Computed values

HfTiAl4 in F-43m / MS-B86bl / cell volume V (24 atoms): 401.7 Å³ / volume per atom: 16.74 Å³
CuSe in P42/mmc / DFT (PBEsol) / cell volume V (4 atoms): 81.74 Å³ / volume per atom: 20.44 Å³
YN in P6_3/mmc / DFT-LDA / cell volume V: 65.30 Å³ / number of atoms in the cell: 4
Pd6Cu2Ge in P-62m / MACE-MPA-0 (machine-learned potential) / cell volume V: 131.9 Å³ / number of atoms in the cell: 9 / volume per atom: 14.65 Å³
In3Ga2P2As3 in R3m / MACE-MPA-0 (machine-learned potential) / cell volume V (hexagonal axes, 30 atoms): 782.3 Å³
Ir5Ni3 in I-4m2 / r2SCAN meta-GGA / cell volume V: 207.5 Å³ / number of formula units Z: 2
Pt3Al in Pm-3m / LAK / cell volume V (Z = 1): 60.59 Å³ / volume per atom: 15.15 Å³
BeCd3Se2Te2 in Fmm2 / MACE-MPA-0 (machine-learned potential) / cell volume V (32 atoms): 936.3 Å³
Li3Fe3Te2O12 in P1 / r2SCAN meta-GGA / cell volume V: 202.6 Å³ / number of atoms in the cell: 20
Li3(TeO3)(OH) in P2_1/m / r2SCAN+rVV10 / cell volume V: 203.8 Å³ / number of atoms in the cell: 18
Ni3GeSi2 in Pmm2 / DFT (PBEsol) / cell volume V (Z = 2): 141.7 Å³
Al2BiSe in R-3m / DFT (PBEsol) / cell volume V (hexagonal axes): 269.6 Å³ / number of atoms in the cell: 12
CsPd2S3 in R-3m / r2SCAN+rVV10 / cell volume V (hexagonal axes, Z = 6): 892.8 Å³
Hg2PbBi5 in Cm / DFT-LDA / cell volume V (Z = 2): 453.0 Å³
Y4SnTe4 in C2/m / PET-OMAD-S (machine-learned potential) / cell volume V: 564.0 Å³ / number of formula units Z: 2
Sr2SnF8 in C2/m / DFT (PBEsol) / cell volume V: 345.5 Å³ / number of formula units Z: 2
CsMo2O3(PO4)2 in P21/c / r2SCAN+U / cell volume V (64 atoms): 1003 Å³ / volume per atom: 15.67 Å³
Cs2FCl in P4/mbm / SevenNet-l3i5 (machine-learned potential) / cell volume V (8 atoms): 276.5 Å³
CuZnAsSe4 in I-4 / r2SCAN+rVV10 / cell volume V: 316.5 Å³ / number of atoms in the cell: 14 / volume per atom: 22.61 Å³
YNiSb in F-43m / revPBE+D3 / cell volume V: 244.2 Å³ / number of atoms in the cell: 12
Nb2Mo5W in I4/mmm / r2SCAN meta-GGA / cell volume V: 258.8 Å³ / number of formula units Z: 2
LiSe in P-1 / DFT-LDA / cell volume V (4 atoms): 80.29 Å³ / volume per atom: 20.07 Å³
In3GaSe4 in P3m1 / MACE-MPA-0+D3(BJ) (machine-learned potential) / cell volume V: 231.6 Å³ / number of formula units Z: 1 / volume per atom: 28.95 Å³
SnGeS2 in P4/mmm / rSCAN / cell volume V: 88.42 Å³ / number of atoms in the cell: 4
ZnPbP8 in Cmcm / r2SCAN meta-GGA / cell volume V: 1070 Å³ / number of formula units Z: 4 / volume per atom: 26.74 Å³
tetragonal perovskite SrHfO3 / DFT (PBEsol) / cell volume V: 268.8 Å³ / number of formula units Z: 4
MgCdSi in Pm / r2SCAN meta-GGA / cell volume V (Z = 24): 1507 Å³
Sc4Te3 in R-3m / DFT (PBE) / cell volume V (hexagonal axes): 550.5 Å³ / number of atoms in the cell: 21 / volume per atom: 26.22 Å³
AgAuHgP2 in Cmcm / r2SCAN+rVV10 / cell volume V (Z = 4): 419.8 Å³
InCrS3 in Cmc2_1 / rVV10 / cell volume V: 422.3 Å³ / number of atoms in the cell: 20
BePd2S3 in C2/m / r2SCAN meta-GGA / cell volume V (24 atoms): 446.6 Å³ / volume per atom: 18.61 Å³
KYIn2I5Cl in P1 / DFT-LDA / cell volume V: 392.7 Å³ / number of atoms in the cell: 10